Simulation summary

At the r2SCAN meta-GGA level, the Ti-Ir-Al compound Ti2IrAl (F-43m, #216) shows a ħω_p of 2.75 eV, a square root of the mean-square Fermi velocity of 2.80 ×10⁵ m/s, a ρ_0λ product of 19.7 ×10⁻¹⁶ Ω m² and a current spin polarisation P of 100 %.

According to r2SCAN meta-GGA, the Ba-Sr-Ca compound Ba5Sr6Ca (Immm, #71) has a ħω_p of 1.53 eV, a square root of the mean-square Fermi velocity of 2.71 ×10⁵ m/s, a lowest free-carrier plasma energy of 1.35 eV and a max. plasma freq. of 1.81 eV.

At the r2SCAN meta-GGA level, the W-Pd-In compound WPd12In3 (P4/mmm, #123) shows a ħω_p of 2.91 eV, a square root of the mean-square Fermi velocity of 3.56 ×10⁵ m/s, a ρ_0λ product of 23.4 ×10⁻¹⁶ Ω m², a lowest free-carrier plasma energy of 1.66 eV, a max. plasma freq. of 3.36 eV and a ρλ product along the best axis of 17.7 ×10⁻¹⁶ Ω m².

According to r2SCAN meta-GGA, the Ba-Mg-Ag-Zn compound BaMg2AgZn (I4mm, #107) has a ħω_p of 5.00 eV, a square root of the mean-square Fermi velocity of 6.04 ×10⁵ m/s, a ρ_0λ product of 13.4 ×10⁻¹⁶ Ω m², a lowest free-carrier plasma energy of 4.76 eV, a max. plasma freq. of 5.12 eV and a ρλ product along the best axis of 12.3 ×10⁻¹⁶ Ω m².

At the r2SCAN meta-GGA level, the W-Ru-Ir compound WRu2Ir (Cmcm, #63) shows a ħω_p of 4.78 eV, a square root of the mean-square Fermi velocity of 4.31 ×10⁵ m/s, a ρ_0λ product of 10.8 ×10⁻¹⁶ Ω m², a lowest free-carrier plasma energy of 4.75 eV, a max. plasma freq. of 4.84 eV and a ρλ product along the best axis of 10.3 ×10⁻¹⁶ Ω m².

At the r2SCAN meta-GGA level, calcium copper nitride (CaCuN) (P4/mmm, #123) shows a ħω_p of 1.61 eV, a square root of the mean-square Fermi velocity of 3.17 ×10⁵ m/s, a ρ_0λ product of 64.6 ×10⁻¹⁶ Ω m², a lowest free-carrier plasma energy of 1.00 eV, a max. plasma freq. of 2.41 eV and a ρλ product along the best axis of 32.6 ×10⁻¹⁶ Ω m².

At the r2SCAN meta-GGA level, the Th-Sc-Al compound Th2ScAl3 (P63/mmc, #194) shows a ħω_p of 2.55 eV, a square root of the mean-square Fermi velocity of 3.65 ×10⁵ m/s, a ρ_0λ product of 29.3 ×10⁻¹⁶ Ω m², a lowest free-carrier plasma energy of 2.52 eV, a max. plasma freq. of 2.60 eV and a ρλ product along the best axis of 29.1 ×10⁻¹⁶ Ω m².

According to r2SCAN meta-GGA, the V-Pd-Au compound VPd4Au (Pmmm, #47) has a ħω_p of 3.29 eV, a square root of the mean-square Fermi velocity of 3.28 ×10⁵ m/s, a ρ_0λ product of 16.6 ×10⁻¹⁶ Ω m², a lowest free-carrier plasma energy of 2.78 eV, a max. plasma freq. of 4.10 eV and a ρλ product along the best axis of 12.6 ×10⁻¹⁶ Ω m².